First-principles data

[r2SCAN + spin-orbit coupling] W₂MoTe₄Se₂ (P3m1): r2SCAN gap with SOC = 0.21 eV
[r2SCAN + spin-orbit coupling] skutterudite IrSb₃: r2SCAN gap with SOC = 0.37 eV
[r2SCAN + spin-orbit coupling] Ca2C3 (Fdd2): r2SCAN gap with SOC = 1.36 eV
[r2SCAN + spin-orbit coupling] ScSbO₄ (I4₁md): r2SCAN gap with SOC = 2.00 eV